Computed values

Hf3ZrTa4N4 (I4mm, #107) / optB86b-vdW (remark: doubtful: it includes the strain energy of another functional's geometry) / excess enthalpy over a mechanical mixture of P4/nmm ZrTaN and P4/nmm HfTaN 0.982 meV atom⁻¹